Calculated properties

Ba2BiGePd6 (space group C2/m) by r2SCAN => absorption of a small sphere in water (400 to 700 nm) 20 μm²/μm³, absorption of a small sphere in water (700 to 1350 nm) 7.1 μm²/μm³